Simulation summary

Compound  Space group  System  Functional  Remark  Result
Si (elemental silicon)  -  substitutional aluminum atom paired with a substitutional aluminum atom  HSE06  -  Eb (> 0 is attractive) for Al_{Si}[1-] + Al_{Si}[1-] + 2 h⁺ → (Al_{Si}–Al_{Si})[0] 0.67 eV; Eb (> 0 is attractive) for Al_{Si}[1-] + Al_{Si}[1-] + h⁺ → (Al_{Si}–Al_{Si})[1-] 0.21 eV; Eb (> 0 is attractive) for Al_{Si}[1-] + Al_{Si}[1-] → (Al_{Si}–Al_{Si})[2-] -0.83 eV
GaAs (gallium monoarsenide)  -  substitutional oxygen impurity at the arsenic site paired with a substitutional tellurium impurity at the arsenic site  HSE06  the host may rearrange around O_As–Te_As(0); the host may rearrange around O_As(-1)  Eb (> 0 is attractive) for O_{As}[1-] + Te_{As}[1+] → (O_{As}–Te_{As})[0] 0.86 eV
zircon-type hafnium(IV) silicate  -  substitutional aluminum impurity at the silicon site paired with a substitutional boron impurity at the silicon site  HSE06  Al_Si–B_Si can rearrange into a lower defect  Eb (> 0 is attractive) for Fermi energy at mid-gap -0.26 eV; Eb (> 0 is attractive) for Fermi energy at the conduction band edge -0.26 eV; Eb (> 0 is attractive) for neutral pair from neutral constituents 0.73 eV
monoclinic hafnium(IV) oxide  -  substitutional nitrogen impurity at the oxygen site paired with a substitutional titanium impurity at the hafnium site  r²SCAN  the host may rearrange around N_O–Ti_Hf(+5); N_O(+5) may not be converged  Eb (> 0 is attractive) for N_{O}[5+] + Ti_{Hf}[0] → (N_{O}–Ti_{Hf})[5+] 0.98 eV
rutile tin(IV) oxide  -  substitutional zinc impurity at the tin site paired with a substitutional zinc impurity at the tin site  HSE06  the host may rearrange around Zn_Sn–Zn_Sn(0)  Eb (> 0 is attractive) for neutral pair from neutral constituents 1.96 eV
4H-carborundum  No. 186  substitutional sulfur impurity at the carbon site paired with a native carbon interstitial  HSE06  S_C–C_i(-1) has rearranged away from the named sites  Eb (> 0 is attractive) for S_{C}[0] + Cᵢ[1-] → (S_{C}–Cᵢ)[1-] 2.43 eV
AlN (aluminium nitride)  -  substitutional scandium impurity at the aluminum site paired with a substitutional zirconium impurity at the aluminum site  PBE0  -  Eb (> 0 is attractive) for Sc_{Al}[0] + Zr_{Al}[1+] → (Sc_{Al}–Zr_{Al})[1+] 0.01 eV; Eb (> 0 is attractive) for Sc_{Al}[0] + Zr_{Al}[0] → (Sc_{Al}–Zr_{Al})[0] 0.26 eV; Eb (> 0 is attractive) for Sc_{Al}[0] + Zr_{Al}[1-] → (Sc_{Al}–Zr_{Al})[1-] 0.69 eV
monoclinic ZrO2  P21/c  Al on Zr's site next to Si on Zr's site  r²SCAN  -  Eb (> 0 is attractive) for Al_{Zr}[0] + Si_{Zr}[0] → (Al_{Zr}–Si_{Zr})[0] 1.04 eV; Eb (> 0 is attractive) for Al_{Zr}[1-] + Si_{Zr}[0] → (Al_{Zr}–Si_{Zr})[1-] 0.87 eV
bixbyite yttrium sesquioxide  -  substitutional nitrogen impurity at the oxygen site paired with a substitutional nitrogen impurity at the oxygen site  HSE06  -  Eb (> 0 is attractive) for N_{O}[1+] + N_{O}[2+] → (N_{O}–N_{O})[3+] 4.20 eV; Eb (> 0 is attractive) for N_{O}[0] + N_{O}[2+] → (N_{O}–N_{O})[2+] 4.05 eV; Eb (> 0 is attractive) for N_{O}[0] + N_{O}[1+] → (N_{O}–N_{O})[1+] 3.07 eV; Eb (> 0 is attractive) for N_{O}[1-] + N_{O}[1-] → (N_{O}–N_{O})[2-] -0.29 eV
zinc-blende GaP  F-43m  Mg on Ga's site next to a vacancy of Ga  HSE06  Mg_Ga–v_Ga(0) can rearrange into a lower defect; Mg_Ga–v_Ga can rearrange into a lower defect; v_Ga can rearrange into a lower defect  Eb (> 0 is attractive) for Fermi energy at the valence band edge 0.86 eV; Eb (> 0 is attractive) for neutral pair from neutral constituents 0.86 eV
ZnO (zinc monoxide)  -  substitutional lithium impurity at the zinc site paired with a substitutional nitrogen impurity at the oxygen site  HSE06  the host may rearrange around Li_Zn–N_O(+4); a level of Li_Zn(0) may be missing; Li_Zn probably holds its hole too weakly here; the host may rearrange around N_O(+3)  Eb (> 0 is attractive) for Fermi energy at the valence band edge 2.95 eV
GaSb (gallium(III) antimonide)  -  substitutional beryllium impurity at the gallium site paired with the hydrogen interstitial  HSE06  the host may rearrange around H_i(-1)  Eb (> 0 is attractive) for Fermi energy at the conduction band edge -0.03 eV
InGaZnO4  P2/m  N on O's site next to W on In's site, an ordered alloy  HSE06  N_O–W_In(+5) is lower with its parts further apart; the host may rearrange around N_O–W_In(+5); N_O–W_In(+5) may not be converged; the host may rearrange around N_O(+2); W_In(+3) may not be converged  Eb (> 0 is attractive) for N_{O}[2+] + W_{In}[3+] → (N_{O}–W_{In})[5+] -0.67 eV
CdTe (cadmium(II) telluride)  -  substitutional silver impurity at the cadmium site paired with a substitutional arsenic impurity at the tellurium site  HSE06  the host may rearrange around Ag_Cd–As_Te(0)  Eb (> 0 is attractive) for neutral pair from neutral constituents 0.64 eV
rhombohedral LaAlO3  R-3c  Mg on Al's site next to Sr on La's site  HSE06  a level of Mg_Al–Sr_La may be missing  Eb (> 0 is attractive) for neutral pair from neutral constituents 0.47 eV
θ-aluminum(III) oxide  -  substitutional hafnium impurity at the aluminum site paired with a missing aluminum atom  HSE06  -  Eb (> 0 is attractive) for neutral pair from neutral constituents 5.11 eV
zinc-blende SiGe  -  substitutional carbon impurity at the silicon site paired with the fluorine interstitial, chemically ordered alloy  r²SCAN  C_Si–F_i(+1) can rearrange into a lower defect; C_Si(0) can rearrange into a lower defect; F_i(+1) can rearrange into a lower defect; F_i can rearrange into a lower defect  Eb (> 0 is attractive) for C_{Si}[0] + Fᵢ[1+] → (C_{Si}–Fᵢ)[1+] 0.34 eV
ZrSiO4  I41/amd  P on Si's site next to P on Si's site  HSE06  some electrons of P_Si–P_Si(-4) may be the host's own; P_Si–P_Si(-4) may not be converged; some electrons of P_Si(-3) may be the host's own  Eb (> 0 is attractive) for Fermi level at the host's own trapped electron's level -0.31 eV
2H-moly disulfide  No. 194  substitutional oxygen impurity at the sulfur site paired with a substitutional titanium impurity at the molybdenum site  HSE06  -  Eb (> 0 is attractive) for Fermi energy at the valence band edge 0.43 eV; Eb (> 0 is attractive) for Fermi energy at mid-gap 0.30 eV; Eb (> 0 is attractive) for Fermi energy at the conduction band edge 0.30 eV; Eb (> 0 is attractive) for neutral pair from neutral constituents 0.43 eV
HfZrO₄ (hafnium zirconate)  No. 7  substitutional tantalum impurity at the hafnium site paired with the hydrogen interstitial, chemically ordered alloy  HSE06  some electrons of Ta_Hf–H_i(-3) may be the host's own  Eb (> 0 is attractive) for Ta_{Hf}[2-] + Hᵢ[1-] → (Ta_{Hf}–Hᵢ)[3-] 0.50 eV
GaN (gallium mononitride)  -  substitutional manganese impurity at the gallium site paired with a substitutional phosphorus impurity at the nitrogen site  r²SCAN  -  Eb (> 0 is attractive) for Mn_{Ga}[2+] + P_{N}[0] → (Mn_{Ga}–P_{N})[2+] 0.85 eV; Eb (> 0 is attractive) for Mn_{Ga}[1+] + P_{N}[0] → (Mn_{Ga}–P_{N})[1+] 0.86 eV; Eb (> 0 is attractive) for Mn_{Ga}[0] + P_{N}[0] → (Mn_{Ga}–P_{N})[0] 0.68 eV; Eb (> 0 is attractive) for Mn_{Ga}[1-] + P_{N}[0] → (Mn_{Ga}–P_{N})[1-] 0.03 eV
beta-trisilicon tetranitride  -  substitutional hafnium impurity at the silicon site paired with a substitutional hafnium impurity at the silicon site  PBE0  -  Eb (> 0 is attractive) for Hf_{Si}[0] + Hf_{Si}[0] → (Hf_{Si}–Hf_{Si})[0] 0.00 eV; Eb (> 0 is attractive) for Hf_{Si}[1-] + Hf_{Si}[0] → (Hf_{Si}–Hf_{Si})[1-] 0.60 eV; Eb (> 0 is attractive) for Hf_{Si}[1-] + Hf_{Si}[1-] → (Hf_{Si}–Hf_{Si})[2-] 0.53 eV
anatase titanium(IV) oxide  No. 141  substitutional yttrium impurity at the titanium site paired with a missing oxygen atom  HSE06  the host may rearrange around Y_Ti(+1)  Eb (> 0 is attractive) for Fermi level at the host's own trapped hole's level -0.43 eV
c-diindium trioxide  -  substitutional molybdenum impurity at the indium site paired with the fluorine interstitial  PBE0  F_i can rearrange into a lower defect  Eb (> 0 is attractive) for Mo_{In}[2+] + Fᵢ[1-] → (Mo_{In}–Fᵢ)[1+] 0.96 eV; Eb (> 0 is attractive) for Mo_{In}[1+] + Fᵢ[1-] → (Mo_{In}–Fᵢ)[0] 0.71 eV